At the r2SCAN with HSE06 band edges level, the point defect F_O in thorium oxyselenide (ThOSe) (P4/nmm, no. 129) (remark: Its formation energy is below zero at every Fermi level, so either the crystal takes up this defect in bulk, or a competing phase that would limit it isn't listed) shows a transition level ε(0/+1) measured from the VBM of 1.60 eV and a donor ionization energy (0/+1) of 0.01 eV.